monoclinic palladium platinum silicide Pd3PtSi4 (space group Pm, #6); AM05 (remark: doubtful: it includes the strain energy of another functional's geometry); mixing energy relative to PtSi and PdSi in the Pnma structure -5.300 meV atom⁻¹